DFT results

TiSi₂O₆ [#5]
functional: PET-OMAD-S+D3(BJ) (machine-learned potential)
volume of the conventional unit cell: 248.9 Å³
number of atoms in the cell: 18

Y4Sb2S3 [P-6m2]
functional: PBE
volume of the conventional unit cell (Z = 1): 247.7 Å³

Sc₄P₃Se [#65]
functional: r2SCAN
volume of the conventional unit cell: 306.2 Å³
number of atoms in the cell: 16
volume per atom: 19.14 Å³

ZrTi₂Pt [#40]
functional: r2SCAN+rVV10
unit-cell volume: 274.5 Å³
number of formula units Z: 4

Ba₅RhP [#11]
functional: r2SCAN+rVV10
unit-cell volume: 625.5 Å³
number of formula units Z: 2

Ti₅CuAs₃ [#193]
functional: PBE
volume of the unit cell (Z = 2): 274.3 Å³

KZrTe₂ [#160]
functional: PET-OMat-S (machine-learned potential)
unit cell volume (hexagonal axes, 12 atoms): 384.3 Å³

Rb3Sb2Br9 [P-3m1]
functional: r2SCAN+rVV10
cell volume V (Z = 1): 497.0 Å³

In₂Al₂NP₃ [#156]
functional: SevenNet-0 (machine-learned potential)
volume of the conventional unit cell: 164.4 Å³
number of atoms in the cell: 8

FeGa₂ [#47]
functional: PET-OMat-S (machine-learned potential)
conventional cell volume (3 atoms): 46.76 Å³
volume per atom: 15.59 Å³

Hg₂HfSe₄ [#82]
functional: PET-OMAD-S (machine-learned potential)
unit-cell volume (Z = 2): 392.0 Å³

TaMoRhPt [Pmmm]
functional: HSE06
volume of the unit cell: 60.52 Å³
number of atoms in the cell: 4

Al₂CO [#166]
functional: BEEF-vdW
unit-cell volume (hexagonal axes, Z = 6): 242.8 Å³
volume per atom: 10.12 Å³

Mo₆GaSb [#200]
functional: PBEsol
unit cell volume (Z = 1): 124.1 Å³

HfRhIn5 [P4/mmm]
functional: PBEsol
cell volume V (7 atoms): 147.9 Å³

NaLuF₄ [#143]
functional: r2SCAN
unit cell volume (Z = 3): 208.1 Å³

Li₂Mg₃₀Zn₈O₃₉ [#115]
functional: r2SCAN
volume of the conventional unit cell (79 atoms): 749.7 Å³

K2PtCl6-type Rb₂TeCl₆
functional: LDA
volume of the conventional unit cell (36 atoms): 964.4 Å³
volume per atom: 26.79 Å³

Au
functional: PBEsol
unit cell volume (4 atoms): 67.91 Å³

Co₂PtAl₄ [#166]
functional: HSE06
unit cell volume (hexagonal axes, Z = 3): 278.6 Å³
volume per atom: 13.27 Å³

La8N4Te3Se3 [Pm]
functional: MACE-MPA-0 (machine-learned potential)
unit cell volume: 491.3 Å³
number of formula units Z: 1
volume per atom: 27.29 Å³

ZrNiAgSi2 [I-4m2]
functional: SevenNet-0 (machine-learned potential)
volume of the unit cell (10 atoms): 158.2 Å³

rock salt CsH
functional: MACE-MPA-0 (machine-learned potential)
conventional cell volume: 255.6 Å³
number of formula units Z: 4

CI₄ [#121]
functional: r2SCAN+D3(BJ)
volume of the unit cell: 373.4 Å³
number of formula units Z: 2